At the DFT-r2SCAN level, Ba2AmOsO6 (Fm-3m) shows a L* value of 43, an a* value of -11, a CIELAB yellow-blue coordinate b* of -3 and a chroma in the CIE L*a*b* colour space of 11.